Ga2TeSe4 in I4/m, point defect N_Se by HSE (remark: further charges may be stable) => transition level above valence band (+1/0) 0.02 eV, transition level below conduction band (+1/0) 2.18 eV, transition level above valence band (0/-1) 0.43 eV, transition level below conduction band (0/-1) 1.77 eV
La4Bi2S9 in Pnma, point defect Mg_La, growth environment most conducive to this defect, lattice site 4c (0.32, 0.25, 0.27) by r2SCAN+rVV10 with HSE06 band edges => formation energy with Fermi level in mid gap 1.26 eV
ZnSnSbP in Cc by r2SCAN+rVV10 and r2SCAN => electron Frohlich coupling 0.044, electron polaron binding 1.4 meV, electron polaron mass 0.054 m_e, hole Frohlich coupling 0.100, hole polaron binding 3.2 meV, mean longitudinal polar phonon 32 meV
Zr2GaBi3 in P-4m2 by r²SCAN => lowest optical phonon at the zone centre (negative if imaginary) 60.85 cm⁻¹
Sr2B5O9(OH) in P21/c by r2SCAN shifted to the HSE06 gap => refractive index at 589 nm (along b) 1.59, refractive index at 589 nm (along a) 1.63, refractive index at 589 nm (perpendicular to the ab plane) 1.64
Ca2InRuO6 in P21/c by r²SCAN => net magnetic moment 0.00 μB per atom
Mg5In2 in Ibam by r²SCAN => plasma frequency 5.20 eV, rms Fermi velocity 8.30 ×10⁵ m/s, resistivity times mean free path 16.1 ×10⁻¹⁶ Ω m², lowest plasma frequency 4.93 eV, highest plasma frequency 5.56 eV, resistivity times mean free path along best axis 14.5 ×10⁻¹⁶ Ω m²
Rh4IrIn5 in P4/mmm by r²SCAN => interband ε2 (3 eV) 11, interband ε2 (5 eV) 8.6
Zr3Ag2Ga4 in C2/m by r²SCAN => mean Bader basin volume (Zr) 15.8 Å³, mean Bader basin volume (Ag) 20.4 Å³, mean Bader basin volume (Ga) 18.6 Å³
Hf2BeB3 in P-6m2 by r²SCAN => shear modulus 209 GPa, Young's modulus 477 GPa
CsKHfS3 in C2/c by r2SCAN+rVV10 shifted to the HSE06 gap => onset of direct absorption at 1 per μm 3.35 eV, computed onset above band gap 0.14 eV, onset of direct absorption at 10 per μm 3.71 eV, direct absorption at 589 nm 0.00 per μm, efficiency of an ideal solar cell 0.5 μm thick by direct absorption 1.9 %
Cs2HgIn2Br6 in P-1 by r2SCAN+rVV10 => volume 37.0 Å³ per atom